DFT results

According to r2SCAN+U, CuLi2NiO4 (C2/c) has an energy offset ΔE to the next same-spin valence band of 0.01 eV.